Simulation summary

Al2SnS (I-42d) by PET-MAD-S 1.6 (machine-learned potential) -> conventional cell volume 394.2 Å³, number of atoms in the cell 16
CdAl<sub>2</sub>Te<sub>4</sub> (Pmn2<sub>1</sub>, #31) by r2SCAN+rVV10 -> conventional cell volume 450.7 Å³, number of formula units Z 2, volume per atom 32.19 Å³